First-principles data

At the r²SCAN level, the (011) surface of Rb3AsO4 (Pnma) (ending in Rb over RbO) shows a filled surface states above valence top of 0.16 eV and a tensile surface stress averaged over directions of 0.3 N/m.